tetragonal Cd2SnSiP4 (I-4) ((110) in-plane biaxial strain of +1.2%) was studied in PBEsol, where its lowest optical phonon at the zone centre (negative if imaginary) equals 60.76 cm⁻¹.
hexagonal Ba3NAs (P63/mmc) was studied in PET-OMAD-S+D3(BJ) (machine-learned potential), where its lowest optical phonon at the zone centre (negative if imaginary) equals -26.88 cm⁻¹.